DFT results

GaPtTi [No. 194] | r²SCAN+rVV10 | magnetic moment per formula unit 0.00 μB
KRbTe₂ [No. 26] | HSEsol | net moment 0.00 μB/formula unit
CuAc₂O₄ [No. 57] | DFT-r2SCAN | magnetic moment 0.00 μB/formula unit
Sn₂AlTi₈ [No. 12] | DFT-r2SCAN | total magnetic moment 0.00 μB/formula unit
ThCeN₂Te [No. 156] | DFT-r2SCAN | net magnetic moment 0.00 μB per formula unit
MnAs₂F₁₂ [No. 2] | HSEsol (remark: other calculations of this phase find no net moment) | magnetic moment 5.00 μB per formula unit
CuPt₂Fe [No. 123] | rSCAN (remark: not the ground state) | total spin moment 4.18 μB/formula unit
V₈TaSn₂GdO₂₈ [No. 4] | DFT-r2SCAN (remark: the magnetic order is undecided) | net moment per formula unit 7.00 μB
Bi2Fe4O9 [Pbam] | r²SCAN+U | total magnetic moment per formula unit 0.00 μB
RhLaSr₂Ba [No. 123] | DFT-r2SCAN | total magnetic moment 0.18 μB per formula unit
wolframite-type NiMoO4 [P2/c] | M06-SX (remark: other calculations of this phase find no net moment) | total spin moment 2.00 μB/formula unit
Cd₂Sr₆As₂S₅ [No. 166] | r²SCAN+rVV10 | net magnetisation per formula unit 0.00 μ_B